First-principles data

We ran r2SCAN on monoclinic Ir6InB5 [C2/m, no. 12] and found that its permittivity at 633 nm (ε1) is 5.8 and its permittivity at 633 nm (ε2) is 21.